Calculated properties

(103)-oriented AgCuAl2S4 surface in I-42m, No. 121, outermost layer a half layer of Ag, subsurface S, from the bulk band edges | HSE | surface EA 3.45 eV
(010)-oriented SrAl2S4 surface in Fddd, No. 70, outermost layer S, subsurface Al, from the bulk band edges | HSE | surface EA 2.89 eV
(100)-oriented BaY2NiO5 surface in Immm, No. 71, outermost layer BaY2NiO5, subsurface BaY2NiO5, from the bulk band edges | r²SCAN+U | surface EA 1.28 eV
(100)-oriented Cd2Hg2ZnS5 surface in I-4m2, No. 119, thickness t = 8.1 Å | HSEsol | surface EA 4.26 eV